Calculated properties

| crystal | symmetry | functional | unit-cell volume (hexagonal axes) [Å³] | number of formula units Z |
|---|---|---|---|---|
| PrKS$_{2}$ | #166 | HSEsol | 330.6 | 3 |